compound	symmetry	system	theory	remark	result
La2CoSiGe	Cm	ε_[100] = -2.4%, uniaxial	PET-OMat-S (machine-learned potential)	-	energy relative to the unstrained cell 3.403 meV/atom; uniaxial stress, positive in tension -1.981 GPa
gold gallium sulfide (AuGaS2)	R-3m	-	DFT (r2SCAN)	-	rms displacement at 298 K (Au, c) 0.078 Å; rms displacement at 298 K (Au, perpendicular to c) 0.154 Å; rms displacement at 298 K (Ga, c) 0.113 Å; rms displacement at 298 K (Ga, perpendicular to c) 0.098 Å; rms displacement at 298 K (S, c) 0.077 Å; rms displacement at 298 K (S, perpendicular to c) 0.097 Å
In2Al2As3P	Amm2	-	DFT (r2SCAN)	-	lowest optical phonon at the zone centre (negative if imaginary) 51.07 cm⁻¹; mean lattice thermal conductivity at 300 K 22.66 W/(m K); mean lattice thermal conductivity at 300 K with a single isotope of each element 22.71 W/(m K)
Mg2In8Ga intermetallic	P4/mmm	-	DFT (r2SCAN)	-	bulk modulus 44 GPa
Li4Mn2(CO3)3(O2)3	R3c	-	r2SCAN+U	-	bulk modulus 72 GPa
potassium lithium zinc oxide (KLiZnO2)	P3m1	-	hybrid DFT (HSE06)	-	computed smallest direct gap 3.483 eV
Ti2Ni3CuAl2 intermetallic	P3m1	-	DFT (r2SCAN)	-	absorption of a small sphere in water (400 to 700 nm) 11 μm²/μm³; absorption of a small sphere in water (700 to 1350 nm) 4.6 μm²/μm³
ordered ZnTe0.8S0.2	Imm2	substitutional Fe on the Zn site (Fe_Zn), Wyck. 2a, frac. coords. 0 0 0	r2SCAN+rVV10 with HSE06 band edges	-	transition level above valence band (+1/0) 0.04 eV; transition level below conduction band (+1/0) 1.93 eV; transition level above valence band (0/-1) 1.52 eV; transition level below conduction band (0/-1) 0.45 eV
Tm2S3	Ia-3	-	DFT (r2SCAN)	-	formation energy -2.41 eV/atom
KMgRuCl6	P312	-	r2SCAN+rVV10	-	volume 26.0 Å³/atom
C10H11NO3S	P-1	-	hybrid DFT (HSE06)	-	computed band gap 4.50 eV
KGe2N3	Cmc2_1	-	hybrid DFT (HSE06)	-	computed least direct gap 3.25 eV; computed band gap with spin-orbit coupling 3.25 eV
MnIr4 intermetallic	P2_1/c	-	DFT (r2SCAN)	-	volume 14.1 Å³/atom
amorphous As0.3Te0.26Sb0.24Se0.2	-	-	r2SCAN+rVV10	a learned potential made the glass; its conductivities tend to be high	Cahill-Pohl minimum thermal conductivity at 300 K 0.26 W/(m K); Cahill-Pohl minimum thermal conductivity at high temperature 0.26 W/(m K); longitudinal speed of sound 2.27 km/s; transverse speed of sound 1.22 km/s
Ni8Ga intermetallic	I4/mmm	-	DFT (r2SCAN)	-	mean Bader basin volume (Ni) 10.7 Å³; mean Bader basin volume (Ga) 10.8 Å³
strontium calcium gold phosphide (SrCaAuP)	F-43m	-	DFT (r2SCAN)	-	energy above hull 124 meV/atom; cohesive energy 3.69 eV/atom; density 6.00 g/cm³; formation energy with spin-orbit coupling -1.000 eV/atom